Computed values

The Mössbauer signal from 193Ir nuclei in In5Ir2Hf4 (P2/m, no. 10) was studied in r2SCAN meta-GGA, where its isomer shift against Ir metal (Ir) equals 1.42 mm/s.
The Mössbauer signal from 193Ir nuclei in SnGa2Ir2RhY3 (Amm2, no. 38) was studied in r2SCAN meta-GGA, where its isomer shift against Ir metal (Ir) equals 1.50 mm/s.
Within r2SCAN meta-GGA, the Mössbauer signal from 193Ir nuclei in Ga2Ir4NiMg (P4/mmm, no. 123) is found to have an isomer shift against Ir metal (Ir) of -0.83 mm/s.
The Mössbauer signal from 193Ir nuclei in Zn5Au4Ir (P4/mmm, no. 123) was studied in r2SCAN meta-GGA, where its isomer shift against Ir metal (Ir) equals -1.19 mm/s.
Within r2SCAN meta-GGA, the Mössbauer signal from 193Ir nuclei in In2IrSm (Cmcm, no. 63) is found to have an isomer shift against Ir metal (Ir) of 0.27 mm/s.
The Mössbauer signal from 193Ir nuclei in Ir2RuMn (I4/mmm, no. 139) was studied in r2SCAN meta-GGA, where its isomer shift against Ir metal (Ir) equals 0.78 mm/s.
Within r2SCAN meta-GGA, the Mössbauer signal from 193Ir nuclei in ZnIr2B (Cmcm, no. 63) is found to have an isomer shift against Ir metal (Ir) of -0.79 mm/s.
Within r2SCAN meta-GGA, the Mössbauer signal from 193Ir nuclei in IrFeMnTa (F-43m, no. 216) is found to have an isomer shift against Ir metal (Ir) of 1.53 mm/s and a quadrupole splitting (Ir) of 0.00 mm/s.
The Mössbauer signal from 193Ir nuclei in In4IrRhBa2 (Amm2, no. 38) was studied in r2SCAN meta-GGA, where its isomer shift against Ir metal (Ir) equals 0.22 mm/s.
The Mössbauer signal from 193Ir nuclei in IrNbTi2 (Ama2, no. 40) was studied in r2SCAN meta-GGA, where its isomer shift against Ir metal (Ir) equals 1.93 mm/s.
The Mössbauer signal from 193Ir nuclei in Ir2MgSi2 (I4/mmm, no. 139) was studied in r2SCAN meta-GGA, where its isomer shift against Ir metal (Ir) equals -0.03 mm/s.
Within r2SCAN meta-GGA, the 193Ir Mössbauer spectrum of RhIrB (Fdd2) is found to have an isomer shift against Ir metal (Ir) of -0.03 mm/s.